CuNiCoSe4 (Imma) by r2SCAN meta-GGA => d ln μ/d ln V of the magnetic moment μ 4.45, bulk modulus 96.6 GPa
Ce2O(CN2)2 (C2/c) by r2SCAN meta-GGA => magnetic moment 0.2 μ_B/atom
OsAs2(101)/TiO2(110) (P42/mnm) heterojunction by r²SCAN+rVV10 with HSE06 band edges => VBO (OsAs2 relative to TiO2) 2.71 eV, CBO (OsAs2 relative to TiO2) 0.590 eV
Y2VRu3 (Cmmm) by r2SCAN meta-GGA => interband imaginary permittivity ε″ at 3 eV 20, interband imaginary permittivity ε″ at 5 eV 8.6